{"formula": "AcTiO3Cl", "sg": "C2/m", "xc": "r2SCAN", "electron DOS effective mass [m₀]": 14, "N_c at 300 K [cm^-3]": 1.4e+21, "energy separation between the two lowest conduction bands [eV]": 0.13, "effective hole mass [m₀]": 5.5, "m_dh* [m₀]": 11, "effective density of states at the valence band edge at 300 K [cm^-3]": 8.7e+20}